Calculated properties

We ran r²SCAN on monoclinic RbBS3 (space group P2_1/c) (at 600 K) and found that its cutoff frequency for 50% of the phonon heat transport in 100 nm grains is 64 cm^-1 and its cutoff frequency for 90% of the phonon heat transport in 100 nm grains is 269 cm^-1.

When TiFe4Si3 (space group P4/mmm) (at 300 K) is calculated with r²SCAN, the cutoff frequency for 50% of the phonon heat transport in 100 nm grains is 216 cm^-1 and the cutoff frequency for 90% of the phonon heat transport in 100 nm grains is 331 cm^-1.

When hexagonal CdS (cadmium monosulfide) (space group P6_3mc) (at 300 K) is calculated with r2SCAN+rVV10, the cutoff frequency for 50% of the phonon heat transport in 100 nm grains is 50 cm^-1 and the cutoff frequency for 90% of the phonon heat transport in 100 nm grains is 114 cm^-1.

When monoclinic TlCrP2O7 (space group P2_1/c) (at 600 K) is calculated with r2SCAN+U, the cutoff frequency for 50% of the phonon heat transport in 100 nm grains is 124 cm^-1 and the cutoff frequency for 90% of the phonon heat transport in 100 nm grains is 479 cm^-1.